First-principles data

Na3Li2Ge3 (P63/mcm) by r²SCAN -> ratio of the two largest principal plasma energies (smaller/larger) 0.49, total solar absorptance of a smooth, flat surface 42 %, light transmittance τv of a layer of thickness 10 nm under daylight illumination 41 %, localized surface plasmon resonance quality factor −ε1/ε2 at 532 nm 0.48, R at 532 nm 50 %, reflectance difference between polarizations at 532 nm 21 points